First-principles data

stannite HgCu2GeTe4 by DFT-LDA → lowest zone-center optical phonon frequency (negative if imaginary) 38.99 cm-1
EuOH (space group R-3m, No. 166), -4.5% biaxial strain in the (0001) plane by optPBE-vdW → lowest zone-center optical phonon frequency (negative if imaginary) 95.49 cm-1
RbY2CsS4 (space group P-6m2) by r2SCAN meta-GGA → lowest zone-center optical phonon frequency (negative if imaginary) 46.08 cm-1
Al5AgMoNb (space group Pmm2, No. 25) by MACE-MPA-0 (machine-learned potential) → lowest zone-center optical phonon frequency (negative if imaginary) 103.7 cm-1
AlPd5 (space group C2/m, No. 12), on the lattice of Pd5Sn by HSE06 hybrid DFT → lowest zone-center optical phonon frequency (negative if imaginary) 54.06 cm-1
Hg3BeSeTe3 (space group Pmm2) by PET-OMAD-S (machine-learned potential) → lowest zone-center optical phonon frequency (negative if imaginary) 16.72 cm-1
NaScPb2O6 (space group R3), -0.5% biaxial strain in the (10-10) plane by DFT (PBEsol) → lowest zone-center optical phonon frequency (negative if imaginary) 120.4 cm-1
NiSc2As (space group Amm2, No. 38), -1% biaxial strain in the (001) plane by PET-OMat-S (machine-learned potential) → lowest zone-center optical phonon frequency (negative if imaginary) 127.7 cm-1
D03-ordered AlFe3 by PET-OMat-S (machine-learned potential) → lowest zone-center optical phonon frequency (negative if imaginary) 200.3 cm-1
SbS2 (space group C2/m, No. 12) by rVV10 → lowest zone-center optical phonon frequency (negative if imaginary) 33.26 cm-1
HfZrS3Se (space group Pm), +2% uniaxial strain along [001] by r2SCAN+D3(BJ) → lowest zone-center optical phonon frequency (negative if imaginary) 62.36 cm-1
I2Br (space group C2, No. 5) by MACE-MPA-0+D3(BJ) (machine-learned potential) → lowest zone-center optical phonon frequency (negative if imaginary) 21.19 cm-1
SrCuGa (space group P63/mmc) by HSE06 hybrid DFT → lowest zone-center optical phonon frequency (negative if imaginary) 67.16 cm-1
Hf4Al2CF (space group P-3m1) by PET-MAD-S 1.6 (machine-learned potential) → lowest zone-center optical phonon frequency (negative if imaginary) 51.61 cm-1
AgYTe2 (space group R3m) by r2SCAN+D3(BJ) → lowest zone-center optical phonon frequency (negative if imaginary) 21.64 cm-1
Sr4NiPtCu2P4 (space group Imm2), +2% biaxial strain in the (001) plane, other dimensions held by DFT (PBEsol) → lowest zone-center optical phonon frequency (negative if imaginary) 71.79 cm-1
RbCsHOBr (space group P1, No. 1), on the lattice of CsRbHOCl by r2SCAN meta-GGA → lowest zone-center optical phonon frequency (negative if imaginary) 18.74 cm-1, direction-averaged optical dielectric constant 2.533, direction-averaged n(0) 1.591
BeTe (space group F-43m), +1.5% shear strain between [110] and [001] by GFN1-xTB (tight binding) → lowest zone-center optical phonon frequency (negative if imaginary) 626.4 cm-1
AgMgRbTe2 (space group I-4m2, No. 119) by DFT (PBEsol) → lowest zone-center optical phonon frequency (negative if imaginary) 47.86 cm-1, direction-averaged optical dielectric constant 6.357, direction-averaged lattice contribution to the thermal conductivity at 300 K 0.634 W m⁻¹ K⁻¹, κ_L perpendicular to c at 300 K 0.777 W m⁻¹ K⁻¹, phonon thermal conductivity along the c-axis at 300 K 0.347 W m⁻¹ K⁻¹, direction-averaged lattice contribution to the thermal conductivity at 300 K with every element isotopically pure 0.645 W m⁻¹ K⁻¹
Hg2CdMgS4 (space group I-42m, No. 121) by r2SCAN meta-GGA → lowest zone-center optical phonon frequency (negative if imaginary) 27.74 cm-1
NiMg2Se4 (space group Imma, No. 74) by PET-OMAD-S (machine-learned potential) → lowest zone-center optical phonon frequency (negative if imaginary) 49.08 cm-1
HgRbCsTe (space group F-43m, No. 216) by SevenNet-0+D3(BJ) (machine-learned potential) → lowest zone-center optical phonon frequency (negative if imaginary) 32.86 cm-1
CrB-type YGe, -0.8% biaxial strain in the (001) plane by DFT (PBEsol) → lowest zone-center optical phonon frequency (negative if imaginary) 111.4 cm-1
Zn4CdS3Te2 (space group R3m, No. 160), at 2 GPa by MACE-MPA-0 (machine-learned potential) → lowest zone-center optical phonon frequency (negative if imaginary) 23.97 cm-1
CuRh5 (space group P4/mmm, No. 123), at 16 GPa by r2SCAN meta-GGA → lowest zone-center optical phonon frequency (negative if imaginary) 103.3 cm-1
ordered Sn0.125Si0.375Ge0.5 (space group P3m1, No. 156), at 0.5 GPa by CHGNet 0.3.0 (machine-learned potential) → lowest zone-center optical phonon frequency (negative if imaginary) 32.71 cm-1
SnZn2Mg2GeO8 (space group C2/m, No. 12) by DFT (PBEsol) → lowest zone-center optical phonon frequency (negative if imaginary) 124.6 cm-1
B2AsN (space group P-4m2, No. 115), +1% biaxial strain in the (001) plane by SG4 → lowest zone-center optical phonon frequency (negative if imaginary) 296.9 cm-1
Al2GaInP2Sb2 (space group P2, No. 3), +2.4% biaxial strain in the (001) plane, other dimensions held by DFT (PBEsol) → lowest zone-center optical phonon frequency (negative if imaginary) 56.69 cm-1
cubic double perovskite MnSr2TeO6 by HSE06 hybrid DFT (remark: not the ground state) → lowest zone-center optical phonon frequency (negative if imaginary) -146.0 cm-1
NbSc2Si2 (space group P4/mbm, No. 127) by HSE06 hybrid DFT → lowest zone-center optical phonon frequency (negative if imaginary) 148.3 cm-1
BaTeCl6 (space group C2, No. 5) by r2SCAN meta-GGA → lowest zone-center optical phonon frequency (negative if imaginary) 12.71 cm-1